Computed values

1. Al9Pt2Ba in I4_1/amd, No. 141: r2SCAN meta-GGA elastic stiffness constant C11 182 GPa, elastic stiffness constant C12 77.3 GPa, elastic stiffness constant C13 59.7 GPa, elastic stiffness constant C33 113 GPa, elastic stiffness constant C44 45.8 GPa, elastic stiffness constant C66 89.0 GPa
2. TeSe2 in P2: r²SCAN+rVV10 elastic stiffness constant C46 7.4 GPa
3. AlCa2F8 in C2/m, No. 12: r2SCAN meta-GGA elastic stiffness constant C44 30.8 GPa, elastic stiffness constant C55 58.3 GPa, elastic stiffness constant C66 12.9 GPa, elastic stiffness constant C15 2.0 GPa, elastic stiffness constant C25 11.4 GPa, elastic stiffness constant C35 10.2 GPa
4. Al4Pt2Ni3 in C2/m, No. 12: r2SCAN meta-GGA elastic stiffness constant C11 277 GPa, elastic stiffness constant C12 165 GPa, elastic stiffness constant C13 127 GPa, elastic stiffness constant C22 271 GPa, elastic stiffness constant C23 134 GPa, elastic stiffness constant C33 295 GPa
5. Al2Cu2Se3S in C2, No. 5: r2SCAN meta-GGA elastic stiffness constant C11 120 GPa, elastic stiffness constant C12 62.1 GPa, elastic stiffness constant C13 47.0 GPa, elastic stiffness constant C22 102 GPa, elastic stiffness constant C23 60.7 GPa, elastic stiffness constant C33 120 GPa
6. C2H3BF4LiN in P2_1/c, No. 14: r²SCAN+rVV10 elastic stiffness constant C46 -3.8 GPa
7. Mn(BF4)2 (manganese tetrafluoroborate) in C2/m, No. 12: r²SCAN+U+rVV10 (remark: elastically unstable) elastic stiffness constant C46 -12.1 GPa
8. NiSc3C4 in Immm, No. 71: r2SCAN meta-GGA elastic stiffness constant C44 133 GPa, elastic stiffness constant C55 122 GPa, elastic stiffness constant C66 136 GPa
9. ZnCuF5 in P2_1/c, No. 14: r2SCAN meta-GGA elastic stiffness constant C11 57.1 GPa, elastic stiffness constant C12 47.0 GPa, elastic stiffness constant C13 26.0 GPa, elastic stiffness constant C22 130 GPa, elastic stiffness constant C23 41.4 GPa, elastic stiffness constant C33 141 GPa
10. Ni2CoMo in Cmcm, No. 63: r2SCAN meta-GGA elastic stiffness constant C11 381 GPa, elastic stiffness constant C12 141 GPa, elastic stiffness constant C13 137 GPa, elastic stiffness constant C22 372 GPa, elastic stiffness constant C23 171 GPa, elastic stiffness constant C33 434 GPa
11. BaP2 in P2_1/c, No. 14: r²SCAN+rVV10 elastic stiffness constant C46 1.0 GPa
12. MnNi3Mg3O8 in R-3m, No. 166: r²SCAN+U elastic stiffness constant C11 312 GPa, elastic stiffness constant C12 104 GPa, elastic stiffness constant C13 93.2 GPa, elastic stiffness constant C33 305 GPa, elastic stiffness constant C44 103 GPa, elastic stiffness constant C14 2.4 GPa
13. InYGeS4 in P2_1, No. 4: r²SCAN+rVV10 and r²SCAN elastic stiffness constant C44 12.0 GPa, elastic stiffness constant C55 14.2 GPa, elastic stiffness constant C66 17.2 GPa, elastic stiffness constant C15 -10.4 GPa, elastic stiffness constant C25 1.9 GPa, elastic stiffness constant C35 1.6 GPa
14. Ca3In11 in Immm: r2SCAN meta-GGA elastic stiffness constant C11 51.6 GPa, elastic stiffness constant C12 43.1 GPa, elastic stiffness constant C13 33.9 GPa, elastic stiffness constant C22 55.5 GPa, elastic stiffness constant C23 33.8 GPa, elastic stiffness constant C33 54.6 GPa
15. NiPd2Bi4 in C2/m: r2SCAN meta-GGA elastic stiffness constant C11 133 GPa, elastic stiffness constant C12 53.8 GPa, elastic stiffness constant C13 50.6 GPa, elastic stiffness constant C22 115 GPa, elastic stiffness constant C23 68.9 GPa, elastic stiffness constant C33 107 GPa
16. V2Fe2O7 in C2/m, No. 12: r²SCAN+U elastic stiffness constant C11 164 GPa, elastic stiffness constant C12 95.6 GPa, elastic stiffness constant C13 105 GPa, elastic stiffness constant C22 132 GPa, elastic stiffness constant C23 102 GPa, elastic stiffness constant C33 174 GPa